Calculated properties

Task: estimate the DFT-r2SCAN result for VAgOF4 (P21/c, No. 14).
Answer: Pugh ratio (K/G) 2.33, longitudinal acoustic velocity 3.06 km/s, shear-wave speed c_s 1.60 km/s, average acoustic velocity 1.79 km/s, Debye temperature θ_D 226 K and minimum phonon thermal conductivity 0.63 W/m-K

Q: What does r2SCAN+rVV10 give for ordered Sn2Se0.5S2.5 (C2/m, No. 12) (remark: metallic, and in good metals electrons carry most of the heat)?
A: The Pugh ratio (K/G) is 1.83, the longitudinal acoustic velocity is 3.24 km/s, the shear-wave speed c_s is 1.82 km/s, the average acoustic velocity is 2.03 km/s, the Debye temperature θ_D is 205 K and the minimum phonon thermal conductivity is 0.44 W/m-K.

Q: What does DFT-r2SCAN give for Rh4MgSc (F-43m, No. 216) (remark: metallic, and in good metals electrons carry most of the heat)?
A: The Pugh ratio (K/G) is 2.29, the longitudinal acoustic velocity is 5.83 km/s, the shear-wave speed c_s is 3.06 km/s, the average acoustic velocity is 3.43 km/s, the Debye temperature θ_D is 405 K and the minimum phonon thermal conductivity is 1.0 W/m-K.

Task: estimate the DFT-r2SCAN result for Ta5ZrC5 (C2/m, No. 12) (remark: metallic, and in good metals electrons carry most of the heat).
Answer: Pugh ratio (K/G) 1.59, longitudinal acoustic velocity 6.35 km/s, shear-wave speed c_s 3.71 km/s, average acoustic velocity 4.11 km/s, Debye temperature θ_D 532 K and minimum phonon thermal conductivity 1.4 W/m-K

Q: What does r2SCAN+rVV10 give for PdBaCl4 (Pbcn, No. 60)?
A: The Pugh ratio (K/G) is 2.57, the longitudinal acoustic velocity is 3.33 km/s, the shear-wave speed c_s is 1.68 km/s, the average acoustic velocity is 1.89 km/s, the Debye temperature θ_D is 189 K and the minimum phonon thermal conductivity is 0.42 W/m-K.

Q: What does DFT-r2SCAN give for half-Heusler SnNiTh?
A: The Pugh ratio (K/G) is 1.99, the longitudinal acoustic velocity is 4.27 km/s, the shear-wave speed c_s is 2.34 km/s, the average acoustic velocity is 2.61 km/s, the Debye temperature θ_D is 271 K and the minimum phonon thermal conductivity is 0.61 W/m-K.

Task: estimate the DFT-r2SCAN result for Ta5Ga2C3 (R-3m) (remark: metallic, and in good metals electrons carry most of the heat).
Answer: Pugh ratio (K/G) 1.62, longitudinal acoustic velocity 5.63 km/s, shear-wave speed c_s 3.28 km/s, average acoustic velocity 3.63 km/s, Debye temperature θ_D 454 K and minimum phonon thermal conductivity 1.2 W/m-K

Q: What does r2SCAN+U give for VTaCa2O6 (P-1, No. 2)?
A: The Pugh ratio (K/G) is 1.91, the longitudinal acoustic velocity is 7.26 km/s, the shear-wave speed c_s is 4.03 km/s, the average acoustic velocity is 4.49 km/s, the Debye temperature θ_D is 588 K and the minimum phonon thermal conductivity is 1.7 W/m-K.

Task: estimate the r2SCAN+rVV10 result for ZnCd2MgTe4 (I-4, No. 82).
Answer: Pugh ratio (K/G) 2.80, longitudinal acoustic velocity 3.50 km/s, shear-wave speed c_s 1.72 km/s, average acoustic velocity 1.93 km/s, Debye temperature θ_D 180 K and minimum phonon thermal conductivity 0.38 W/m-K

Task: estimate the r2SCAN+rVV10 result for CaFe(NO)(CN)5·4H2O (P-1, No. 2).
Answer: Pugh ratio (K/G) 2.07, longitudinal acoustic velocity 4.26 km/s, shear-wave speed c_s 2.31 km/s, average acoustic velocity 2.58 km/s, Debye temperature θ_D 340 K and minimum phonon thermal conductivity 0.97 W/m-K

Task: estimate the DFT-r2SCAN result for ordered Ta0.5Nb2.5Ru (I4/mmm, No. 139) (remark: metallic, and in good metals electrons carry most of the heat).
Answer: Pugh ratio (K/G) 2.59, longitudinal acoustic velocity 5.62 km/s, shear-wave speed c_s 2.84 km/s, average acoustic velocity 3.18 km/s, Debye temperature θ_D 370 K and minimum phonon thermal conductivity 0.96 W/m-K

Task: estimate the r2SCAN+rVV10 result for Bi2AgSr2 (C2/m, No. 12) (remark: metallic, and in good metals electrons carry most of the heat).
Answer: Pugh ratio (K/G) 2.06, longitudinal acoustic velocity 2.96 km/s, shear-wave speed c_s 1.61 km/s, average acoustic velocity 1.79 km/s, Debye temperature θ_D 168 K and minimum phonon thermal conductivity 0.34 W/m-K

Q: What does DFT-r2SCAN give for RhYP (I41md, No. 109) (remark: metallic, and in good metals electrons carry most of the heat)?
A: The Pugh ratio (K/G) is 3.10, the longitudinal acoustic velocity is 5.51 km/s, the shear-wave speed c_s is 2.62 km/s, the average acoustic velocity is 2.95 km/s, the Debye temperature θ_D is 332 K and the minimum phonon thermal conductivity is 0.86 W/m-K.

Task: estimate the DFT-r2SCAN result for CuNiCaAs2 (I-4m2, No. 119) (remark: metallic, and in good metals electrons carry most of the heat).
Answer: Pugh ratio (K/G) 2.21, longitudinal acoustic velocity 4.82 km/s, shear-wave speed c_s 2.56 km/s, average acoustic velocity 2.86 km/s, Debye temperature θ_D 332 K and minimum phonon thermal conductivity 0.84 W/m-K

Task: estimate the r2SCAN+rVV10 result for In5SnSb3Te (P1).
Answer: Pugh ratio (K/G) 2.13, longitudinal acoustic velocity 3.51 km/s, shear-wave speed c_s 1.89 km/s, average acoustic velocity 2.11 km/s, Debye temperature θ_D 191 K and minimum phonon thermal conductivity 0.38 W/m-K

Q: What does DFT-r2SCAN give for IrAsSe (P213)?
A: The Pugh ratio (K/G) is 1.51, the longitudinal acoustic velocity is 5.41 km/s, the shear-wave speed c_s is 3.20 km/s, the average acoustic velocity is 3.55 km/s, the Debye temperature θ_D is 405 K and the minimum phonon thermal conductivity is 0.97 W/m-K.

Task: estimate the r2SCAN+rVV10 result for La7Br12Cl (R-3).
Answer: Pugh ratio (K/G) 1.92, longitudinal acoustic velocity 3.09 km/s, shear-wave speed c_s 1.71 km/s, average acoustic velocity 1.91 km/s, Debye temperature θ_D 178 K and minimum phonon thermal conductivity 0.35 W/m-K

Q: What does r2SCAN+rVV10 give for Sn4AuP2 (C2/m, No. 12) (remark: metallic, and in good metals electrons carry most of the heat)?
A: The Pugh ratio (K/G) is 2.61, the longitudinal acoustic velocity is 3.59 km/s, the shear-wave speed c_s is 1.81 km/s, the average acoustic velocity is 2.03 km/s, the Debye temperature θ_D is 208 K and the minimum phonon thermal conductivity is 0.48 W/m-K.

Task: estimate the r2SCAN+rVV10 result for AlKH4P4O14 (P-1, No. 2).
Answer: Pugh ratio (K/G) 1.52, longitudinal acoustic velocity 5.54 km/s, shear-wave speed c_s 3.28 km/s, average acoustic velocity 3.64 km/s, Debye temperature θ_D 489 K and minimum phonon thermal conductivity 1.4 W/m-K

Task: estimate the DFT-r2SCAN result for Al10Ru2La (Cmcm, No. 63) (remark: metallic, and in good metals electrons carry most of the heat).
Answer: Pugh ratio (K/G) 1.49, longitudinal acoustic velocity 6.91 km/s, shear-wave speed c_s 4.11 km/s, average acoustic velocity 4.55 km/s, Debye temperature θ_D 532 K and minimum phonon thermal conductivity 1.3 W/m-K

Q: What does DFT-r2SCAN give for Al3GaAg4Sr2 (P-4m2, No. 115) (remark: metallic, and in good metals electrons carry most of the heat)?
A: The Pugh ratio (K/G) is 2.79, the longitudinal acoustic velocity is 4.00 km/s, the shear-wave speed c_s is 1.97 km/s, the average acoustic velocity is 2.21 km/s, the Debye temperature θ_D is 235 K and the minimum phonon thermal conductivity is 0.56 W/m-K.

Task: estimate the DFT-r2SCAN result for Ni3MgSi2 (P6/mmm, No. 191) (remark: metallic, and in good metals electrons carry most of the heat).
Answer: Pugh ratio (K/G) 1.93, longitudinal acoustic velocity 6.96 km/s, shear-wave speed c_s 3.86 km/s, average acoustic velocity 4.30 km/s, Debye temperature θ_D 547 K and minimum phonon thermal conductivity 1.5 W/m-K

Q: What does r2SCAN+rVV10 give for Ba5Sb2P (C2/c)?
A: The Pugh ratio (K/G) is 2.13, the longitudinal acoustic velocity is 3.06 km/s, the shear-wave speed c_s is 1.65 km/s, the average acoustic velocity is 1.84 km/s, the Debye temperature θ_D is 157 K and the minimum phonon thermal conductivity is 0.29 W/m-K.

Task: estimate the DFT-r2SCAN result for Zr6CP2 (C2/m, No. 12) (remark: metallic, and in good metals electrons carry most of the heat).
Answer: Pugh ratio (K/G) 1.84, longitudinal acoustic velocity 6.21 km/s, shear-wave speed c_s 3.49 km/s, average acoustic velocity 3.88 km/s, Debye temperature θ_D 439 K and minimum phonon thermal conductivity 1.1 W/m-K